{"formula": "Zn2CsHP2O8", "sg": "Cmce", "xc": "r2SCAN", "Pugh ratio (K/G)": 2.22, "vl [km/s]": 4.31, "vt [km/s]": 2.29, "mean acoustic wave velocity [km/s]": 2.56, "characteristic Debye temperature Θ [K]": 312, "lower limit of lattice thermal conductivity [W/(m K)]": 0.83}
{"formula": "TlHgGaF6", "sg": "P312", "case": "Tl on Hg's site", "xc": "r2SCAN with HSE06 band edges", "0–0 transition energy for hole capture starting from charge state 0 [eV]": 2.01, "reorganisation energy λ for hole capture by a centre of charge 0 [eV]": 1.58, "mean phonon energy of the q → q + 1 hole-capture transition with q = 0 [meV]": 34, "lower bound on the Huang–Rhys factor S for hole capture in charge state 0": 46.5, "classical hole capture barrier (q = 0) [eV]": 0.03}
{"formula": "SnPdZr", "sg": "P63/mmc", "xc": "SevenNet-0 (machine-learned potential)", "min. optical phonon freq. at Γ (imag. as negative) [1/cm]": 62.35}
{"formula": "CaIn2TeS3", "sg": "C2", "xc": "GAM", "remark": "doubtful: it includes the strain energy of another functional's geometry", "heat of formation [eV/atom]": -0.63}